Computed values

Formula; Symmetry; Case; Method; Result
orthorhombic IrNiPd4; Amm2; -; PBEsol+DMFT; "maximum long-time d-shell magnetic moment in the paramagnetic phase 0.765 μB; largest equal-time local magnetic moment of any d shell 1.036 μB"
Pt3Au2; -; thin film exposing the (0001) face, ~12 Å thick ({111} of the parent cubic lattice), outermost Pt replaced by Ni; PBEsol+DMFT; "maximum long-time d-shell magnetic moment in the paramagnetic phase 0.884 μB; largest equal-time local magnetic moment of any d shell 1.042 μB"
tetragonal FeCoPd6; P4/mmm; -1.5% (001) biaxial strain; PBEsol+DMFT; "maximum long-time d-shell magnetic moment in the paramagnetic phase 3.000 μB; largest equal-time local magnetic moment of any d shell 3.113 μB"
CoPdSi; P4/nmm; (100) surface, 7.0 Å film; PBEsol+DMFT; "maximum long-time d-shell magnetic moment in the paramagnetic phase 0.532 μB; largest equal-time local magnetic moment of any d shell 1.425 μB; mass enhancement factor 1.730"
cubic TaCo2In; Fm-3m; (1 1 0) face, 6.4 Å thick; PBEsol+DMFT; "maximum long-time d-shell magnetic moment in the paramagnetic phase 0.368 μB; largest equal-time local magnetic moment of any d shell 1.504 μB; mass enhancement factor 1.530"
Sc6IrCo5; Cmmm; -; PBEsol+DMFT; "maximum long-time d-shell magnetic moment in the paramagnetic phase 0.225 μB; largest equal-time local magnetic moment of any d shell 1.418 μB; mass enhancement factor 1.432"
CoPd2NiSi4; Pm; -; PBEsol+DMFT; "maximum long-time d-shell magnetic moment in the paramagnetic phase 0.084 μB; largest equal-time local magnetic moment of any d shell 1.329 μB; mass enhancement factor 1.137"
tetragonal Sr3Fe2O4F2; I4/mmm; -; PBEsol+DMFT; "maximum long-time d-shell magnetic moment in the paramagnetic phase 3.795 μB; largest equal-time local magnetic moment of any d shell 3.837 μB"
tetragonal MgRh4CoGa2; P4/mmm; [001], [110] shear strain component = +2.4%; PBEsol+DMFT; "maximum long-time d-shell magnetic moment in the paramagnetic phase 1.962 μB; largest equal-time local magnetic moment of any d shell 2.083 μB"
rhombohedral Ni3InSnS2; R-3m; +1.5% (0001) biaxial strain; PBEsol+DMFT; "maximum long-time d-shell magnetic moment in the paramagnetic phase 0.056 μB; largest equal-time local magnetic moment of any d shell 0.984 μB; mass enhancement factor 1.227"
TiW3CN3; Amm2; -; PBEsol+DMFT; "maximum long-time d-shell magnetic moment in the paramagnetic phase 0.039 μB; largest equal-time local magnetic moment of any d shell 1.457 μB; mass enhancement factor 1.013"
triclinic MnCr2S4; P-1; neutral sulfur-site vacancy (V_S) (4-fold site), 28-atom supercell; PBEsol+DMFT; "maximum long-time d-shell magnetic moment in the paramagnetic phase 4.521 μB; largest equal-time local magnetic moment of any d shell 4.579 μB"
trigonal BaCo2F6; P-31m; under uniaxial strain of +0.8% in the [11-20] direction; PBEsol+DMFT; "maximum long-time d-shell magnetic moment in the paramagnetic phase 2.933 μB; largest equal-time local magnetic moment of any d shell 2.944 μB"
orthorhombic CrPt5; Cmmm; -; PBEsol+DMFT; "maximum long-time d-shell magnetic moment in the paramagnetic phase 3.151 μB; largest equal-time local magnetic moment of any d shell 3.480 μB"
Ti2AlN; P63/mmc; H substituting for N, 1 in 8; PBEsol+DMFT; "maximum long-time d-shell magnetic moment in the paramagnetic phase 0.136 μB; largest equal-time local magnetic moment of any d shell 1.599 μB"
cubic Mn3Ge; Pm-3m; under uniaxial strain of -3% in the [001] direction; PBEsol+DMFT; "maximum long-time d-shell magnetic moment in the paramagnetic phase 2.085 μB; largest equal-time local magnetic moment of any d shell 2.692 μB"
tetragonal Ti2Mn2Pt2AlGe; P-4m2; -; PBEsol+DMFT; "maximum long-time d-shell magnetic moment in the paramagnetic phase 0.640 μB; largest equal-time local magnetic moment of any d shell 1.950 μB; mass enhancement factor 1.734"
tetragonal YScNb2Ge2; P4mm; -; PBEsol+DMFT; "maximum long-time d-shell magnetic moment in the paramagnetic phase 0.117 μB; largest equal-time local magnetic moment of any d shell 1.725 μB; mass enhancement factor 1.036"
orthorhombic Hf2ZrCrN4; Pmmm; -; PBEsol+DMFT; "maximum long-time d-shell magnetic moment in the paramagnetic phase 2.753 μB; largest equal-time local magnetic moment of any d shell 3.051 μB"
tetragonal CaLaRu4Ge4; P4/mmm; fixed CaLaCo4Ge4 cell; PBEsol+DMFT; "maximum long-time d-shell magnetic moment in the paramagnetic phase 0.128 μB; largest equal-time local magnetic moment of any d shell 1.459 μB; mass enhancement factor 1.147"
TiPt2S3Se3; P3m1; -3% biaxial strain in the (0001) plane; PBEsol+DMFT; "maximum long-time d-shell magnetic moment in the paramagnetic phase 0.034 μB; largest equal-time local magnetic moment of any d shell 1.462 μB; mass enhancement factor 1.081"
tetragonal Ta5W4Mo; P4/mmm; -; PBEsol+DMFT; "maximum long-time d-shell magnetic moment in the paramagnetic phase 0.064 μB; largest equal-time local magnetic moment of any d shell 1.728 μB; mass enhancement factor 1.012"
monoclinic TiNb3B4; Cm; -; PBEsol+DMFT; "maximum long-time d-shell magnetic moment in the paramagnetic phase 0.056 μB; largest equal-time local magnetic moment of any d shell 1.690 μB; mass enhancement factor 1.085"
tetragonal W5NbRh2; P-4m2; -; PBEsol+DMFT; "maximum long-time d-shell magnetic moment in the paramagnetic phase 0.096 μB; largest equal-time local magnetic moment of any d shell 1.702 μB; mass enhancement factor 1.058"
cubic Mo2ZnO4; Fd-3m; under uniaxial strain of +1.5% in the [110] direction; PBEsol+DMFT; "maximum long-time d-shell magnetic moment in the paramagnetic phase 0.521 μB; largest equal-time local magnetic moment of any d shell 1.809 μB; mass enhancement factor 1.540"
tetragonal TiB; I41/amd; -; PBEsol+DMFT; "maximum long-time d-shell magnetic moment in the paramagnetic phase 0.098 μB; largest equal-time local magnetic moment of any d shell 1.576 μB; mass enhancement factor 1.147"
hexagonal Zr6CuSb2; P-62m; -; PBEsol+DMFT; "maximum long-time d-shell magnetic moment in the paramagnetic phase 0.015 μB; largest equal-time local magnetic moment of any d shell 0.532 μB"
V2Sn3SSe9; P3m1; -; PBEsol+DMFT; "maximum long-time d-shell magnetic moment in the paramagnetic phase 1.165 μB; largest equal-time local magnetic moment of any d shell 2.050 μB; mass enhancement factor 2.014"
chalcopyrite MgGeAs2; -; ruthenium substituting for magnesium (Ru_Mg), substituted fraction x = 1/10; PBEsol+DMFT; "maximum long-time d-shell magnetic moment in the paramagnetic phase 0.518 μB; largest equal-time local magnetic moment of any d shell 1.475 μB"
tetragonal ErTiGe; P4/nmm; (0 0 1) face, 7.6 Å thick; PBEsol+DMFT; "maximum long-time d-shell magnetic moment in the paramagnetic phase 0.362 μB; largest equal-time local magnetic moment of any d shell 1.657 μB; mass enhancement factor 1.352"
rhombohedral Mo; R-3m; -; PBEsol+DMFT; "maximum long-time d-shell magnetic moment in the paramagnetic phase 0.120 μB; largest equal-time local magnetic moment of any d shell 1.780 μB; mass enhancement factor 1.133"
monoclinic BaVAs2O8; C2/m; at a pressure of 5 GPa; PBEsol+DMFT; "maximum long-time d-shell magnetic moment in the paramagnetic phase 0.982 μB; largest equal-time local magnetic moment of any d shell 1.525 μB"